magnesium cadmium zinc oxide (MgCd2Zn2O5) (C222_1) was studied in PBEsol, where its volume of the conventional unit cell equals 538.4 Å³ and its number of atoms in the cell equals 40. Within r²SCAN+rVV10, thallium zinc bromide (Tl2ZnBr4) (P2_12_12_1) is found to have a volume of the conventional unit cell (28 atoms) of 903.3 Å³ and a volume per atom of 32.26 Å³. Ac3Cu2RuO9 (C2/m) was studied in r²SCAN, where its volume of the conventional unit cell (Z = 2) equals 381.6 Å³ and its volume per atom equals 12.72 Å³. Within SevenNet-l3i5 (machine-learned potential), FeSi2 (iron disilicide) (P4/mmm) is found to have a volume of the conventional unit cell (Z = 1) of 37.63 Å³ and a volume per atom of 12.54 Å³. Within r²SCAN, lithium barium iodide (LiBaI3) (P2_1/m) is found to have a volume of the conventional unit cell (Z = 2) of 386.8 Å³. Within r²SCAN, V8MoCr2 intermetallic (C2/m) is found to have a volume of the conventional unit cell of 287.5 Å³, a number of formula units Z of 2 and a volume per atom of 13.07 Å³. Within HSE06, Ba2SrZr2PbO9 (P-3m1) is found to have a volume of the conventional unit cell (15 atoms) of 221.8 Å³. La2Pd2ZnSn intermetallic (Pmc2_1) was studied in PBEsol, where its volume of the conventional unit cell equals 266.1 Å³ and its number of formula units Z equals 2.